Simulation summary

Compound; Symmetry; Method; Result
zirconium disilicide (ZrSi₂); Cmmm; MACE-MPA-0 (machine-learned potential); conventional cell volume (Z = 4) 203.6 Å³
BiInCdTe; Cmmm; r²SCAN+rVV10; "conventional cell volume (16 atoms) 613.4 Å³; volume per atom 38.34 Å³"
Hg₄BeSSe₄; R3m; GGA-PBEsol; "conventional cell volume (hexagonal axes) 769.0 Å³; number of formula units Z 3"
Mg₅CdSe₆; P3m1; GGA-PBEsol; "conventional cell volume 318.0 Å³; number of formula units Z 1"